Within r2SCAN+rVV10, Sr4SeS3 (C2/m) (at 600 K) is found to have a grain-interior phonon thermal conductivity parallel to a at 100 nm grain size of 2.5 W/(m·K), a b-axis lattice thermal conductivity of a single 100 nm grain of 2.8 W/(m·K) and a c-axis lattice thermal conductivity of a single 100 nm grain of 2.5 W/(m·K).
Within DFT (r2SCAN), KLuS2 (R-3m) (at 300 K) is found to have a grain-interior phonon thermal conductivity parallel to a at 100 nm grain size of 4.4 W/(m·K), a b-axis lattice thermal conductivity of a single 100 nm grain of 4.4 W/(m·K) and a c-axis lattice thermal conductivity of a single 100 nm grain of 1.5 W/(m·K).
MoO(PO₄) (P4/n) (evaluated at temperature T = 600 K) was studied in r2SCAN+U+rVV10, where its grain-interior phonon thermal conductivity parallel to a at 100 nm grain size equals 4.9 W/(m·K), its b-axis lattice thermal conductivity of a single 100 nm grain equals 4.9 W/(m·K) and its c-axis lattice thermal conductivity of a single 100 nm grain equals 2.4 W/(m·K).
CdS (P42/mnm) (at 300 K) was studied in r2SCAN+rVV10, where its grain-interior phonon thermal conductivity parallel to a at 100 nm grain size equals 2.6 W/(m·K), its b-axis lattice thermal conductivity of a single 100 nm grain equals 2.6 W/(m·K) and its c-axis lattice thermal conductivity of a single 100 nm grain equals 4.0 W/(m·K).
Within DFT (r2SCAN), Na4NpO5 (I4/m) (at 300 K) is found to have a grain-interior phonon thermal conductivity parallel to a at 100 nm grain size of 2.9 W/(m·K), a b-axis lattice thermal conductivity of a single 100 nm grain of 2.9 W/(m·K) and a c-axis lattice thermal conductivity of a single 100 nm grain of 5.2 W/(m·K).
HgZnS2 (I-42d) (at 300 K) was studied in DFT (r2SCAN), where its grain-interior phonon thermal conductivity parallel to a at 100 nm grain size equals 0.91 W/(m·K), its b-axis lattice thermal conductivity of a single 100 nm grain equals 0.91 W/(m·K) and its c-axis lattice thermal conductivity of a single 100 nm grain equals 0.89 W/(m·K).
Within DFT (r2SCAN), AgTeO₄ (P2₁/c) (evaluated at temperature T = 300 K) is found to have a grain-interior phonon thermal conductivity parallel to a at 100 nm grain size of 4.8 W/(m·K), a b-axis lattice thermal conductivity of a single 100 nm grain of 7.9 W/(m·K) and a c-axis lattice thermal conductivity of a single 100 nm grain of 11 W/(m·K).
Within DFT (r2SCAN), SrGaAlS₄ (P4/nbm) (evaluated at temperature T = 300 K) is found to have a grain-interior phonon thermal conductivity parallel to a at 100 nm grain size of 1.6 W/(m·K), a b-axis lattice thermal conductivity of a single 100 nm grain of 1.6 W/(m·K) and a c-axis lattice thermal conductivity of a single 100 nm grain of 5.4 W/(m·K).
O1-NiO₂ (P3̄m1) (evaluated at temperature T = 300 K) was studied in r2SCAN+U+rVV10, where its grain-interior phonon thermal conductivity parallel to a at 100 nm grain size equals 140 W/(m·K), its b-axis lattice thermal conductivity of a single 100 nm grain equals 140 W/(m·K) and its c-axis lattice thermal conductivity of a single 100 nm grain equals 2.2 W/(m·K).
RbLaMo2O8 (P4/nnc) (at 300 K) was studied in DFT (r2SCAN), where its grain-interior phonon thermal conductivity parallel to a at 100 nm grain size equals 1.5 W/(m·K), its b-axis lattice thermal conductivity of a single 100 nm grain equals 1.5 W/(m·K) and its c-axis lattice thermal conductivity of a single 100 nm grain equals 1.8 W/(m·K).
YAuO₃ (P2₁/m) (evaluated at temperature T = 600 K) was studied in DFT (r2SCAN), where its grain-interior phonon thermal conductivity parallel to a at 100 nm grain size equals 3.4 W/(m·K), its b-axis lattice thermal conductivity of a single 100 nm grain equals 7.2 W/(m·K) and its c-axis lattice thermal conductivity of a single 100 nm grain equals 4.9 W/(m·K).
Within r2SCAN+rVV10, K4MgBr6 (R-3c) (at 300 K) is found to have a grain-interior phonon thermal conductivity parallel to a at 100 nm grain size of 0.41 W/(m·K), a b-axis lattice thermal conductivity of a single 100 nm grain of 0.41 W/(m·K) and a c-axis lattice thermal conductivity of a single 100 nm grain of 0.56 W/(m·K).
Y₂S₃ (Pnma) (evaluated at temperature T = 300 K) was studied in DFT (r2SCAN), where its grain-interior phonon thermal conductivity parallel to a at 100 nm grain size equals 2.3 W/(m·K), its b-axis lattice thermal conductivity of a single 100 nm grain equals 3.7 W/(m·K) and its c-axis lattice thermal conductivity of a single 100 nm grain equals 2.3 W/(m·K).
Within r2SCAN+U, Ca₃Ni₃PdO₈ (R3̄m) (evaluated at temperature T = 600 K) is found to have a grain-interior phonon thermal conductivity parallel to a at 100 nm grain size of 3.6 W/(m·K), a b-axis lattice thermal conductivity of a single 100 nm grain of 3.6 W/(m·K) and a c-axis lattice thermal conductivity of a single 100 nm grain of 3.4 W/(m·K).
Ba₂SrO₃ (P3̄m1) (evaluated at temperature T = 300 K) was studied in DFT (r2SCAN), where its grain-interior phonon thermal conductivity parallel to a at 100 nm grain size equals 2.5 W/(m·K), its b-axis lattice thermal conductivity of a single 100 nm grain equals 2.5 W/(m·K) and its c-axis lattice thermal conductivity of a single 100 nm grain equals 2.2 W/(m·K).
Within DFT (r2SCAN), CuScS₂ (P3m1) (evaluated at temperature T = 300 K) is found to have a grain-interior phonon thermal conductivity parallel to a at 100 nm grain size of 3.0 W/(m·K), a b-axis lattice thermal conductivity of a single 100 nm grain of 3.0 W/(m·K) and a c-axis lattice thermal conductivity of a single 100 nm grain of 1.7 W/(m·K).